compound & space group & case & theory & remark & result \\
\hline
ZnHgPb2O6 & R3 & - & LDA & - & theoretical band gap 0.00 eV \\
K$_{2}$ScCrS$_{4}$ & P2/m & - & r2SCAN & - & Neel temperature 29 K; mean field temperature 98 K; Curie Weiss temperature 70 K; magnon bandwidth 34 meV; fastest magnon speed 3.1 km/s \\
MgZn$_{4}$O$_{5}$ & Cmc2$_{1}$ & - & r2SCAN & - & net moment 0.00 μB per atom \\
Ag$_{7}$TaS$_{6}$ & Pc & chlorine-on-sulfur substitution, on the 2a site, fractional coordinates 0.94, 0.25, 0.36 & r2SCAN with HSE06 band edges & - & transition level above valence band (+1/0) 1.67 eV; transition level below conduction band (+1/0) 0.02 eV \\
h-BN & P63/mmc & Al on B's site next to Be on B's site & HSE06 & shallow levels aren't counted & highest stable charge 1 e; lowest stable charge -1 e \\
Ru$_{2}$Co$_{3}$Ni$_{2}$ & R3m & (11-20) surface, thickness t = 6.4 Å & PBEsol & - & surface energy 2.77 J/m² \\
ZrBe$_{13}$ & Fm-3c & - & r2SCAN & - & states at the Fermi level per eV per atom of its element (Zr 4d) 0.87 \\
rock-salt ScN & Fm-3m & Zr on Sc's site & HSE06 & further charges may be stable & transition level above valence band (+1/0) 0.92 eV; transition level below conduction band (+1/0) 0.00 eV \\
Li$_{8}$Bi$_{2}$Te & Immm & - & r2SCAN & - & bulk modulus 27 GPa \\
Li$_{2}$HfO$_{3}$ & C2/c & native lithium interstitial & r2SCAN with HSE06 band edges & further charges may be stable & transition level above valence band (+1/0) 5.48 eV; transition level below conduction band (+1/0) 0.54 eV \\
AgGa & Pnma & (100) surface & RPBE & - & surface energy 0.35 J/m² \\
I-42d AgInSe2(101) on P42/mnm MgF2(110) & - & - & r2SCAN+rVV10 with HSE06 band edges & - & valence offset (film less substrate) 5.60 eV; conduction offset (film less substrate) -3.15 eV \\
Li$_{4}$BiCuO$_{6}$ & C2 & - & r2SCAN & - & energy of formation -1.53 eV per atom \\
4H-SiC & - & complex of a fluorine-on-carbon substitution and a nitrogen-on-carbon substitution & r2SCAN & F_C–N_C(+4) may not be converged & binding energy (positive if they attract) (F_C(+3) + N_C(+1) → F_C–N_C(+4)) -1.18 eV \\
C6H4N6 & P21/c & - & r2SCAN+rVV10 & - & energy above hull 444 meV/atom; cohesive energy 4.98 eV/atom; density 1.56 g/cm³ \\
BaSe(100) on a CaZn$_{2}$P$_{2}$(0001) substrate & - & - & r2SCAN+rVV10 & - & work of separation 0.67 J/m²; shortest distance across 2.53 Å; interface dipole -1.37 eV \\